crystal  symmetry  system  functional  remark  result  expt.
hexagonal La5Ge3Se  P63/mcm, no. 193  -  r²SCAN  -  energy above hull 94 meV/atom; cohesive energy 4.94 eV/atom; states at Fermi level 0.56 per eV per atom; unenhanced Sommerfeld coefficient 11.97 mJ/(mol K²); density 6.28 g/cm³  -
cadmium silicon phosphide chalcopyrite (CdSiP2)  -  -  PET-OMAD-S (machine-learned potential)  -  mean linear thermal expansion coefficient at 300 K 2.660 10⁻⁶/K; mean Grüneisen parameter at 300 K 0.383; heat capacity at constant pressure at 300 K 85.64 J/(mol K); entropy at 298.15 K 109.20 J/(mol K)  linear thermal expansion coefficient = 11 10⁻⁶/K (along a, 300 to 570 K), standard entropy = 122.2 J/(mol K)
Tl2PbNi2O6  C2/m  -  r2SCAN+U  -  energy above hull 210 meV/atom; states at Fermi level 0.27 per eV per atom; unenhanced Sommerfeld coefficient 6.9 mJ/(mol K²); density 9.15 g/cm³; formation energy with spin-orbit coupling -0.829 eV/atom  -
monoclinic Mo2GeSe6  C2/m, no. 12  -  PBEsol+DMFT  -  electronic heat capacity coefficient γ 7.767 mJ/(mol K²)  -
tetragonal Ca5Pd2Bi  I4/mcm, no. 140  -  r²SCAN  -  energy above hull 18 meV/atom; cohesive energy 3.34 eV/atom; states at Fermi level 0.52 per eV per atom; unenhanced Sommerfeld coefficient 9.92 mJ/(mol K²); density 4.52 g/cm³; formation energy with spin-orbit coupling -0.713 eV/atom  -
CuNi3Sn2S8  Imm2  -  r²SCAN  -  energy above hull 42 meV/atom; cohesive energy 3.88 eV/atom; states at Fermi level 0.42 per eV per atom; unenhanced Sommerfeld coefficient 14.0 mJ/(mol K²); density 4.78 g/cm³; formation energy with spin-orbit coupling -0.450 eV/atom  -
tetragonal HfMn2As2  I4/mmm, no. 139  (110) plane strained biaxially by +1%  PBEsol+DMFT  -  electronic heat capacity coefficient γ 14.655 mJ/(mol K²)  -
hexagonal HoFe3Cu2  P6/mmm, no. 191  -  PBEsol+DMFT  -  electronic heat capacity coefficient γ 77.82 mJ/(mol K²)  -
tetragonal CoPt4Zn  P4/mmm, no. 123  -  PBEsol+DMFT  -  electronic heat capacity coefficient γ 55.110 mJ/(mol K²)  -
tetragonal CaZrTaIr2  I-4m2, no. 119  -  r²SCAN  -  energy above hull 10 meV/atom; cohesive energy 6.68 eV/atom; states at Fermi level 0.54 per eV per atom; unenhanced Sommerfeld coefficient 6.35 mJ/(mol K²); density 10.82 g/cm³; formation energy with spin-orbit coupling -0.691 eV/atom  -
trigonal AgCuF6  P312, no. 149  -  r²SCAN  -  isochoric heat capacity (50 K) 27.2 J/(mol K); isochoric heat capacity (100 K) 76.0 J/(mol K); isochoric heat capacity (200 K) 140.0 J/(mol K); isochoric heat capacity (298 K) 167.2 J/(mol K); isochoric heat capacity (600 K) 190.4 J/(mol K); isochoric heat capacity (1000 K) 196.0 J/(mol K)  -
orthorhombic CaMnTa2N4  Cmcm, no. 63  -  r²SCAN  -  energy above hull 95 meV/atom; cohesive energy 6.19 eV/atom; states at Fermi level 0.05 per eV per atom; unenhanced Sommerfeld coefficient 0.88 mJ/(mol K²); density 9.34 g/cm³; formation energy with spin-orbit coupling -1.138 eV/atom  -
RuCo3  P-3m1  -  PBEsol+DMFT  -  electronic heat capacity coefficient γ 57.40 mJ/(mol K²)  -
rhombohedral Nb3Mo4  R-3, no. 148  -  r²SCAN  -  energy above hull 10 meV/atom; cohesive energy 6.10 eV/atom; states at Fermi level 0.54 per eV per atom; unenhanced Sommerfeld coefficient 8.96 mJ/(mol K²); density 9.51 g/cm³  -
tetragonal Co4NiAl3  P4mm, no. 99  [001]–[100] shear strain: +1.12%  PBEsol+DMFT  -  electronic heat capacity coefficient γ 158.48 mJ/(mol K²)  -
monoclinic Ga5Ge2  C2/m, no. 12  -  PET-MAD, harmonic, at constant volume, on a structure that the potential relaxed and DFT didn't  -  harmonic heat capacity at 298 K by a learned potential 165.2 J/(mol K)  -
hexagonal Zr3Ti3Sn2Si  P-62m, no. 189  -  PBEsol+DMFT  -  electronic heat capacity coefficient γ 12.195 mJ/(mol K²)  -
tetragonal CrCo4(110) surface  I4/m, no. 87  slab thickness = 7.7 Å  PBEsol+DMFT  -  electronic heat capacity coefficient γ 60.65 mJ/(mol K²)  -
Ga–Te–S glass (8 at.% Ga, 80 at.% Te and 12 at.% S)  -  -  r2SCAN+rVV10  a learned potential made the glass; the alloy has partly unmixed  vibrational entropy at 300 K 5.77 k_B per atom; zero-point energy 20.6 meV/atom  -
orthorhombic SrNi2Sn  Pmma, no. 51  -  r²SCAN  -  energy above hull 119 meV/atom; cohesive energy 3.87 eV/atom; states at Fermi level 0.78 per eV per atom; unenhanced Sommerfeld coefficient 7.36 mJ/(mol K²); density 6.63 g/cm³; formation energy with spin-orbit coupling -0.280 eV/atom  -
tetragonal LaMg4Sn2  P42/mnm, no. 136  -  r²SCAN  -  energy above hull 19 meV/atom; cohesive energy 2.88 eV/atom; states at Fermi level 0.31 per eV per atom; unenhanced Sommerfeld coefficient 5.11 mJ/(mol K²); density 4.43 g/cm³; formation energy with spin-orbit coupling -0.415 eV/atom  -
monoclinic Ni2Cu8Zn  C2/m, no. 12  -  r²SCAN  -  energy above hull 24 meV/atom; cohesive energy 3.83 eV/atom; states at Fermi level 0.39 per eV per atom; unenhanced Sommerfeld coefficient 10.1 mJ/(mol K²); density 9.19 g/cm³  -
orthorhombic Y5Sb2Te2  Cmce, no. 64  -  r2SCAN+rVV10  -  energy above hull 85 meV/atom; cohesive energy 4.87 eV/atom; states at Fermi level 0.68 per eV per atom; unenhanced Sommerfeld coefficient 14.31 mJ/(mol K²); density 6.29 g/cm³; formation energy with spin-orbit coupling -1.278 eV/atom  -
TiCu2P  I41/amd  -  r²SCAN  -  energy above hull 27 meV/atom; cohesive energy 4.60 eV/atom; states at Fermi level 0.50 per eV per atom; unenhanced Sommerfeld coefficient 4.68 mJ/(mol K²); density 6.73 g/cm³  -